Calculated properties

formula  symmetry  case  method  remark  result
La3ZnAl3Ge2  P-62m  -  DFT-r2SCAN  -  energy above hull 71 meV/atom; cohesive energy 4.19 eV/atom; states at Fermi level 0.32 per eV per atom; unenhanced Sommerfeld coefficient 6.75 mJ/(mol K²); density 5.68 g/cm³
CrPd2Se6  C2/m, no. 12  -  r2SCAN+rVV10  -  energy above hull 44 meV/atom; cohesive energy 3.61 eV/atom; states at Fermi level 0.27 per eV per atom; unenhanced Sommerfeld coefficient 5.67 mJ/(mol K²); density 6.34 g/cm³
Co3La2Ru  P63/mmc, no. 194  (10-10) face, d_slab = 8.9 Å  PBEsol+DMFT  -  electronic heat capacity coefficient γ 60.18 mJ/(mol K²)
Fe68Ni10Mo4Si2B16 amorphous alloy (at.%)  -  -  DFT-r2SCAN  a learned potential made the glass  vibrational entropy at 300 K 3.13 k_B per atom; zero-point energy 46.1 meV/atom
CrMo2NPt  P4/mmm, no. 123  -  DFT-r2SCAN  -  energy above hull 168 meV/atom; cohesive energy 5.36 eV/atom; states at Fermi level 0.73 per eV per atom; unenhanced Sommerfeld coefficient 8.60 mJ/(mol K²); density 11.43 g/cm³; formation energy with spin-orbit coupling -0.313 eV/atom
Ni63Si20B17 amorphous alloy (at.%)  -  -  DFT-r2SCAN  a learned potential made the glass  states at Fermi level 0.41 per eV per atom; bare Sommerfeld coefficient 1.17 ×10⁻⁴ k_B/K per atom
Ba2GaTaO6  P4/mmm  -  DFT-PBEsol  -  lowest optical phonon at the zone centre (negative if imaginary) 93.35 cm⁻¹; mean linear thermal expansion coefficient at 300 K 10.09 10⁻⁶/K; mean Grüneisen parameter at 300 K 1.852; heat capacity at constant pressure at 300 K 209.9 J/(mol K); entropy at 298.15 K 238.4 J/(mol K)
Al5CaPd  P4/mmm, no. 123  -  DFT-r2SCAN  -  energy above hull 93 meV/atom; cohesive energy 3.85 eV/atom; states at Fermi level 0.26 per eV per atom; unenhanced Sommerfeld coefficient 4.34 mJ/(mol K²); density 3.64 g/cm³
B2GaLa2N2Ni  P-4m2, no. 115  -  PBEsol+DMFT  -  electronic heat capacity coefficient γ 6.616 mJ/(mol K²)
Al3C4Sc5  P4/mbm, no. 127  -  DFT-r2SCAN  -  energy above hull 0.0 meV/atom; cohesive energy 5.76 eV/atom; states at Fermi level 0.28 per eV per atom; unenhanced Sommerfeld coefficient 7.8 mJ/(mol K²); density 3.36 g/cm³
LaMgRu  C2/m, no. 12  -  DFT-r2SCAN  -  energy above hull 42 meV/atom; cohesive energy 4.18 eV/atom; states at Fermi level 0.45 per eV per atom; unenhanced Sommerfeld coefficient 3.18 mJ/(mol K²); density 6.31 g/cm³
GaIrV  P-62m, no. 189  -  DFT-r2SCAN  -  energy above hull 2 meV/atom; cohesive energy 5.42 eV/atom; states at Fermi level 0.32 per eV per atom; unenhanced Sommerfeld coefficient 2.22 mJ/(mol K²); density 12.31 g/cm³; formation energy with spin-orbit coupling -0.533 eV/atom
AgAl3Co2  P4/mmm, no. 123  -  DFT-PBEsol  -  lowest optical phonon at the zone centre (negative if imaginary) 76.89 cm⁻¹; mean linear thermal expansion coefficient at 300 K 11.55 10⁻⁶/K; mean Grüneisen parameter at 300 K 1.755; heat capacity at constant pressure at 300 K 137.58 J/(mol K); entropy at 298.15 K 157.98 J/(mol K)
NbVFe2Sb2  Pm  -  DFT-r2SCAN  -  energy above hull 53 meV/atom; cohesive energy 4.43 eV/atom; states at Fermi level 0.011 per eV per atom; unenhanced Sommerfeld coefficient 0.18 mJ/(mol K²); density 8.20 g/cm³; formation energy with spin-orbit coupling -0.173 eV/atom
OTiY  P4/nmm, no. 129  -  PBEsol+DMFT  -  electronic heat capacity coefficient γ 9.507 mJ/(mol K²)
Ti4Cu2O  Fd-3m  -  r2SCAN, harmonic, at constant volume  -  harmonic heat capacity at 298 K by r2SCAN 153.3 J/(mol K)
ZrPdSn  F-43m  -  DFT-PBEsol  -  lowest optical phonon at the zone centre (negative if imaginary) 176.5 cm⁻¹; mean linear thermal expansion coefficient at 300 K 7.774 10⁻⁶/K; mean Grüneisen parameter at 300 K 1.645; heat capacity at constant pressure at 300 K 72.09 J/(mol K); entropy at 298.15 K 102.21 J/(mol K)
B3Cr  R-3m, no. 166  -  PBEsol+DMFT  -  electronic heat capacity coefficient γ 4.192 mJ/(mol K²)
CrMn  Pm-3m  -  DFT-r2SCAN  -  energy above hull 23 meV/atom; cohesive energy 3.34 eV/atom; states at Fermi level 0.67 per eV per atom; unenhanced Sommerfeld coefficient 3.14 mJ/(mol K²); density 6.30 g/cm³
Ge4PdPt2  C2/m, no. 12  -  DFT-r2SCAN  -  energy above hull 43 meV/atom; cohesive energy 4.79 eV/atom; states at Fermi level 0.30 per eV per atom; unenhanced Sommerfeld coefficient 5.04 mJ/(mol K²); density 10.79 g/cm³; formation energy with spin-orbit coupling -0.352 eV/atom
Mg3Pt2Al  Fd-3m  -  DFT-r2SCAN  -  energy above hull 0.0 meV/atom; cohesive energy 4.20 eV/atom; states at Fermi level 0.37 per eV per atom; unenhanced Sommerfeld coefficient 5.16 mJ/(mol K²); density 7.90 g/cm³; formation energy with spin-orbit coupling -0.834 eV/atom
GeTaV  P4/nmm, no. 129  -  PBEsol+DMFT  -  electronic heat capacity coefficient γ 4.479 mJ/(mol K²)
BeGeP2  I-42d  -  PET-OMAD-S (machine-learned potential)  -  mean linear thermal expansion coefficient at 300 K 4.151 10⁻⁶/K; mean Grüneisen parameter at 300 K 0.561; heat capacity at constant pressure at 300 K 79.28 J/(mol K); entropy at 298.15 K 81.64 J/(mol K)
Ti4VCo5  P4/mmm  -  DFT-r2SCAN  -  energy above hull 3 meV/atom; cohesive energy 5.06 eV/atom; states at Fermi level 0.51 per eV per atom; unenhanced Sommerfeld coefficient 12.0 mJ/(mol K²); density 6.82 g/cm³